DFT results

r²SCAN predicts that AlCuPt3 (space group Cmcm, no. 63) has a theoretical band-gap energy of 0.0 eV.

r²SCAN predicts that Hf6AuGa (space group Pm-3) has a CIELAB lightness L* of 85, a CIELAB a* of -2, a CIE b* of 7 and a C* (CIELAB color) of 7.